DFT results

| compound | space group | system | method | remark | largest host-atom relaxation distance [Å] |
|---|---|---|---|---|---|
| TaSn₄Se₁₀ | P3̄m1, No. 164 | neutral selenium monovacancy (site 5 of 5), supercell of 45 atoms | r2SCAN+D3(BJ) | doubtful: the cells may differ in a second way, such as a distortion that only some of them made, so their differences needn't come from the stated change | 0.605 |
| TaMoCo₄ | C2/m, No. 12 | neutral tantalum on the cobalt site (site 3 of 3), supercell of 36 atoms | r²SCAN | - | 0.087 |